{"compound": "amorphous zinc silicon tin tungsten oxide (Zn0.47Si0.21Sn0.17W0.15O1.68)", "method": "r2SCAN+rVV10", "remark": "a learned potential made the glass", "vibrational entropy at 300 K [k_B per atom]": 2.43, "zero-point energy [meV/atom]": 74.7}
{"compound": "CaCu2S2", "space_group": "P-3m1", "method": "r²SCAN", "isochoric heat capacity (50 K) [J/(mol K)]": 37.5, "isochoric heat capacity (100 K) [J/(mol K)]": 76.0, "isochoric heat capacity (200 K) [J/(mol K)]": 107.0, "isochoric heat capacity (298 K) [J/(mol K)]": 116.0, "isochoric heat capacity (600 K) [J/(mol K)]": 122.5, "isochoric heat capacity (1000 K) [J/(mol K)]": 124.0}
{"compound": "NiSeS", "space_group": "P213", "method": "PBEsol+DMFT", "electronic heat capacity coefficient γ [mJ/(mol K²)]": 9.150}
{"compound": "CuCoMn4S8", "space_group": "F-43m", "method": "r²SCAN", "energy above hull [meV/atom]": 5, "cohesive energy [eV/atom]": 4.04, "states at Fermi level [per eV per atom]": 0.31, "unenhanced Sommerfeld coefficient [mJ/(mol K²)]": 10.4, "density [g/cm³]": 4.10}
{"compound": "Mo2Cr3Fe", "space_group": "R-3m", "system": "on the lattice of Nb2Cr3Fe", "method": "PBEsol+DMFT", "electronic heat capacity coefficient γ [mJ/(mol K²)]": 32.160}
{"compound": "Ti6Ir5Pd", "space_group": "C2/m", "method": "r²SCAN", "energy above hull [meV/atom]": 18, "cohesive energy [eV/atom]": 6.53, "states at Fermi level [per eV per atom]": 0.59, "unenhanced Sommerfeld coefficient [mJ/(mol K²)]": 16.6, "density [g/cm³]": 12.55, "formation energy with spin-orbit coupling [eV/atom]": -0.874}
{"compound": "CaCuIn6", "space_group": "P4/mmm", "method": "r²SCAN", "energy above hull [meV/atom]": 56, "cohesive energy [eV/atom]": 2.74, "states at Fermi level [per eV per atom]": 0.31, "unenhanced Sommerfeld coefficient [mJ/(mol K²)]": 5.76, "density [g/cm³]": 6.55}
{"compound": "HoB2", "space_group": "P6/mmm", "method": "r²SCAN", "energy above hull [meV/atom]": 0.0, "states at Fermi level [per eV per atom]": 0.28, "unenhanced Sommerfeld coefficient [mJ/(mol K²)]": 1.98, "density [g/cm³]": 8.69, "observed": "density = 8.72 g/cm³ (hexagonal)"}